At the r²SCAN level, tantalum copper nitride (Ta<sub>3</sub>Cu<sub>2</sub>N) (P4<sub>1</sub>32) shows a cell volume (Z = 4) of 324.2 Å³ and a volume per atom of 13.51 Å³.
At the HSE level, nickel gallium oxide (Ni<sub>5</sub>Ga<sub>2</sub>O<sub>8</sub>) (Immm) shows a cell volume of 287.7 Å³, a number of formula units Z of 2 and a volume per atom of 9.590 Å³.
According to PET-OMat-S (machine-learned potential), titanium palladium platinum germanide (Ti<sub>4</sub>Pd<sub>3</sub>PtGe<sub>4</sub>) (P-43m) has a cell volume (12 atoms) of 212.4 Å³ and a volume per atom of 17.70 Å³.
According to r²SCAN, Cl1 Cr2 Cu1 Se1 Te2 (Ima2) has a cell volume of 661.6 Å³, a number of formula units Z of 4 and a volume per atom of 23.63 Å³.
At the r2SCAN+rVV10 level, antiperovskite Sr3SnO (Pm-3m) shows a cell volume (Z = 1) of 134.3 Å³.
According to GFN1-xTB (tight binding), gallium aluminum arsenide (GaAlAs<sub>2</sub>) (Cm) has a cell volume of 547.3 Å³ and a number of formula units Z of 6.
According to r²SCAN, Hf2 O8 Si1 Ti1 (Cmm2) has a cell volume of 257.9 Å³ and a number of formula units Z of 2.
According to GGA-PBEsol, protactinium iridium boride (Pa<sub>2</sub>Ir<sub>6</sub>B) (Fm-3m) has a cell volume (Z = 4) of 558.7 Å³ and a volume per atom of 15.52 Å³.
According to HSE, intermetallic W<sub>4</sub>Nb<sub>3</sub> (R3m) has a cell volume (hexagonal axes) of 346.7 Å³, a number of formula units Z of 3 and a volume per atom of 16.51 Å³.
At the PET-OMAD-S (machine-learned potential) level, C3 Ge4 Sn5 (P3m1) shows a cell volume (Z = 1) of 234.0 Å³ and a volume per atom of 19.50 Å³.
At the r²SCAN level, B1 N4 Sb1 Si1 (R3) shows a cell volume (hexagonal axes) of 306.5 Å³ and a number of atoms in the cell of 21.
According to r2SCAN+rVV10, magnesium zinc cadmium selenide (MgZn<sub>5</sub>CdSe<sub>7</sub>) (Cm) has a cell volume of 663.3 Å³ and a number of formula units Z of 2.
According to r2SCAN+rVV10, rubidium indium sulfide (RbIn<sub>3</sub>S<sub>5</sub>) (P2/m) has a cell volume of 662.3 Å³, a number of formula units Z of 3 and a volume per atom of 24.53 Å³.
According to r2SCAN+rVV10, C16H17N3O2 (P-1) has a cell volume (Z = 2) of 685.5 Å³ and a volume per atom of 9.020 Å³.
At the HSE level, FrKNaP (P-3m1) shows a cell volume of 319.1 Å³ and a number of atoms in the cell of 8.
At the r2SCAN+rVV10 level, molybdenum rhenium sulfide (MoReS<sub>4</sub>) (P-6m2) shows a cell volume (Z = 1) of 108.5 Å³ and a volume per atom of 18.08 Å³.
At the r2SCAN+rVV10 level, BaMgCu (P4/nmm) shows a cell volume of 175.9 Å³, a number of atoms in the cell of 6 and a volume per atom of 29.32 Å³.
At the r²SCAN level, barium cadmium niobium oxide (Ba<sub>2</sub>CdNbO<sub>6</sub>) (I4/m) shows a cell volume (Z = 2) of 294.6 Å³.
At the PET-OMat-S+D3(BJ) (machine-learned potential) level, ZrSn3Se8 (P-3m1) shows a cell volume of 306.4 Å³ and a number of atoms in the cell of 12.
According to vdW-DF-cx, sodium cadmium tin sulfide (Na<sub>2</sub>CdSnS<sub>4</sub>) (C2) (remark: it relaxed far from the starting structure) has a cell volume (16 atoms) of 374.1 Å³ and a volume per atom of 23.38 Å³.
According to PET-MAD-S 1.6+D3(BJ) (machine-learned potential), Mo1 S3 Se1 W1 (Cm) has a cell volume (24 atoms) of 444.7 Å³.
According to PET-OMat-S (machine-learned potential), calcium rhodium tin germanide (CaRh<sub>3</sub>SnGe) (P-6m2) has a cell volume (6 atoms) of 114.1 Å³.
At the r²SCAN level, WCrCo (Imma) shows a cell volume (Z = 4) of 146.8 Å³ and a volume per atom of 12.23 Å³.
At the BEEF-vdW level, intermetallic HoIr<sub>2</sub> (Fd-3m) shows a cell volume (Z = 8) of 435.1 Å³.
According to r2SCAN+rVV10, I2 O1 Ra2 (Ibam) has a cell volume of 762.6 Å³ and a number of formula units Z of 4.
At the MACE-MPA-0 (machine-learned potential) level, Ti3SnO8 (R-3) shows a cell volume (hexagonal axes, 36 atoms) of 368.9 Å³ and a volume per atom of 10.25 Å³.
At the r²SCAN level, manganese iron boride (Mn<sub>40</sub>Fe<sub>15</sub>B) (P1) shows a cell volume of 743.1 Å³, a number of formula units Z of 1 and a volume per atom of 13.27 Å³.
At the SevenNet-l3i5 (machine-learned potential) level, Ni3CuSn2 (P6/mmm) shows a cell volume (Z = 1) of 98.98 Å³ and a volume per atom of 16.50 Å³.
At the r²SCAN level, B2 O1 Ti2 (R-3m) shows a cell volume (hexagonal axes, Z = 3) of 135.4 Å³.
At the rVV10 level, H1 N1 Sr2 (P-3m1) shows a cell volume of 79.42 Å³ and a number of formula units Z of 1.
According to BLYP, zinc blende SiGe (F-43m) has a cell volume of 187.2 Å³, a number of formula units Z of 4 and a volume per atom of 23.40 Å³.
At the r2SCAN+rVV10 level, Ni2GeO4 (Fd-3m) shows a cell volume of 551.4 Å³, a number of atoms in the cell of 56 and a volume per atom of 9.847 Å³.